Compound, Space group, Functional, Result
Y3Ag2Zn7, R-3m, DFT (r2SCAN), partial DOS of Y 4d states at E_F per eV and Y atom 1.22; partial DOS of Ag 4d states at E_F per eV and Ag atom 0.050; partial DOS of Zn 3d states at E_F per eV and Zn atom 0.012
ScAl8, I4/mmm, DFT (r2SCAN), partial DOS of Sc 3d states at E_F per eV and Sc atom 0.73; partial DOS of Al 3p states at E_F per eV and Al atom 0.25
Nb12SnSb3, Pmmm, DFT (r2SCAN), partial DOS of Nb 4d states at E_F per eV and Nb atom 0.89; partial DOS of Sn 5s states at E_F per eV and Sn atom 0.021; partial DOS of Sn 5p states at E_F per eV and Sn atom 0.15; partial DOS of Sb 5s states at E_F per eV and Sb atom 0.015; partial DOS of Sb 5p states at E_F per eV and Sb atom 0.086
Mg3In2, R-3m, DFT (r2SCAN), partial DOS of In 5s states at E_F per eV and In atom 0.10; partial DOS of In 5p states at E_F per eV and In atom 0.45
MgAgAu2, I4/mmm, DFT (r2SCAN), partial DOS of Ag 4d states at E_F per eV and Ag atom 0.036; partial DOS of Au 5d states at E_F per eV and Au atom 0.067
Mn2RuIr, P4/mmm, DFT (r2SCAN), partial DOS of Mn 3d states at E_F per eV and Mn atom 0.40; partial DOS of Ru 4d states at E_F per eV and Ru atom 0.95; partial DOS of Ir 5d states at E_F per eV and Ir atom 0.49
InCrTe4, C2/m, r2SCAN+rVV10, partial DOS of In 5s states at E_F per eV and In atom 0.043; partial DOS of In 5p states at E_F per eV and In atom 0.14; partial DOS of Cr 3d states at E_F per eV and Cr atom 0.27; partial DOS of Te 5s states at E_F per eV and Te atom 0.017; partial DOS of Te 5p states at E_F per eV and Te atom 0.66
La8AsSe3S4, R-3m, r2SCAN+rVV10, partial DOS of La 5d states at E_F per eV and La atom 0.70; partial DOS of La 4f states at E_F per eV and La atom 0.16; partial DOS of As 4s states at E_F per eV and As atom 0.002; partial DOS of As 4p states at E_F per eV and As atom 0.10; partial DOS of Se 4p states at E_F per eV and Se atom 0.065; partial DOS of S 3p states at E_F per eV and S atom 0.046
Zr2VNi, P4/mmm, DFT (r2SCAN), partial DOS of Zr 4d states at E_F per eV and Zr atom 1.21; partial DOS of V 3d states at E_F per eV and V atom 0.77; partial DOS of Ni 3d states at E_F per eV and Ni atom 0.86
ScZr5N4, C2/m, DFT (r2SCAN), partial DOS of Sc 3d states at E_F per eV and Sc atom 0.19; partial DOS of Zr 4d states at E_F per eV and Zr atom 0.65; partial DOS of N 2p states at E_F per eV and N atom 0.080
Fe3Cu, Cmmm, DFT (r2SCAN), partial DOS of Fe 3d states at E_F per eV and Fe atom 0.41; partial DOS of Cu 3d states at E_F per eV and Cu atom 0.14
LaMg3Ni8, R3m, DFT (r2SCAN), partial DOS of La 5d states at E_F per eV and La atom 0.58; partial DOS of La 4f states at E_F per eV and La atom 0.071; partial DOS of Ni 3d states at E_F per eV and Ni atom 0.86
ordered AgTe0.5Se1.5, Cc, r2SCAN+rVV10, partial DOS of Ag 4d states at E_F per eV and Ag atom 0.018; partial DOS of Te 5s states at E_F per eV and Te atom 0.007; partial DOS of Te 5p states at E_F per eV and Te atom 0.097; partial DOS of Se 4p states at E_F per eV and Se atom 0.059
Ta3Mo, Cmmm, DFT (r2SCAN), partial DOS of Ta 5d states at E_F per eV and Ta atom 0.87; partial DOS of Mo 4d states at E_F per eV and Mo atom 0.65
MnB2, Immm, DFT (r2SCAN), partial DOS of Mn 3d states at E_F per eV and Mn atom 0.43; partial DOS of B 2p states at E_F per eV and B atom 0.039
CePd3As2, C2/m, DFT (r2SCAN), partial DOS of Ce 5d states at E_F per eV and Ce atom 0.45; partial DOS of Ce 4f states at E_F per eV and Ce atom 0.46; partial DOS of Pd 4d states at E_F per eV and Pd atom 0.31; partial DOS of As 4s states at E_F per eV and As atom 0.023; partial DOS of As 4p states at E_F per eV and As atom 0.40